Computed values

With RPBE+D3, we obtain for zinc-blende GaSb a unit cell volume of 236.3 Å³ and a number of formula units Z of 4.
Calculations on cubic GeSe with PW91 yield a unit cell volume (8 atoms) of 181.3 Å³.
Calculations on ScZrGa4 [Imm2] with PET-OMAD-S (machine-learned potential) yield a unit cell volume of 205.9 Å³ and a number of formula units Z of 2.
Calculations on NbW2Si6 [C222] with N12 yield a unit cell volume of 247.1 Å³ and a number of formula units Z of 2.
With r²SCAN, we obtain for ordered Cd0.75Zn0.25Te [I-42m] a conventional cell volume of 530.6 Å³, a number of atoms in the cell of 16 and a volume per atom of 33.16 Å³.
With MACE-MPA-0 (machine-learned potential), we obtain for V5Al [Cmmm] a unit cell volume of 162.7 Å³ and a number of atoms in the cell of 12.
With r²SCAN, we obtain for β-Ba(OH)2 a unit cell volume of 497.2 Å³ and a number of atoms in the cell of 40.
With GGA-PBE, we obtain for K2Ni3As4 [Fmmm] a cell volume (36 atoms) of 836.6 Å³.
With GGA-PBE, we obtain for CaMnF5 [C2/c] a volume of the conventional unit cell of 421.1 Å³ and a number of atoms in the cell of 28.
With r²SCAN, we obtain for TiAl3 [I4/mmm] a cell volume (32 atoms) of 498.9 Å³.
With r²SCAN, we obtain for Al2WO6 [Pbcn] a unit-cell volume of 341.6 Å³, a number of formula units Z of 4 and a volume per atom of 9.490 Å³.
With r²SCAN, we obtain for AgPd4Sn [F-43m] a unit cell volume of 413.8 Å³ and a number of formula units Z of 4.
Calculations on SnPtS3Te [Cm] with r2SCAN+D3(BJ) yield a volume of the unit cell of 274.3 Å³ and a number of formula units Z of 2.
Calculations on ZrCl3 [Pmmn] with r2SCAN+D4 yield a volume of the unit cell (Z = 4) of 409.0 Å³.
Calculations on GePbCSn [P-4m2] with PET-OMAD-S (machine-learned potential) yield a conventional cell volume of 182.8 Å³ and a number of atoms in the cell of 8.
With GGA-PBEsol, we obtain for Cs2NaLaF6 [I4/m] a unit cell volume (Z = 2) of 391.6 Å³.
With GGA-PBEsol, we obtain for CaZnSSe [P3m1] a conventional cell volume (Z = 2) of 207.7 Å³ and a volume per atom of 25.96 Å³.
Calculations on SrIn2S4 [I422] with GGA-PBEsol yield a unit cell volume (14 atoms) of 352.8 Å³.
Calculations on ordered La3SbTe0.5Se1.5 [C2/m] with r2SCAN+rVV10 yield a unit cell volume of 748.6 Å³ and a number of atoms in the cell of 24.
Calculations on V [Pm-3n] with LDA yield a unit cell volume (8 atoms) of 102.4 Å³.
Calculations on ScInAl2O6 [Pmc21] with r²SCAN yield a cell volume V (Z = 2) of 190.6 Å³ and a volume per atom of 9.530 Å³.
With GGA-PBEsol, we obtain for LaZnAs [P63/mmc] a volume of the conventional unit cell of 130.0 Å³, a number of formula units Z of 2 and a volume per atom of 21.67 Å³.
Calculations on ordered PbSnS1.5Se0.5 [Cm] with SevenNet-l3i5 (machine-learned potential) yield a cell volume (16 atoms) of 427.3 Å³.
Calculations on ordered Mg0.5Cd0.5Se [P-4m2] with r2SCAN+rVV10 yield a unit cell volume (4 atoms) of 108.6 Å³ and a volume per atom of 27.14 Å³.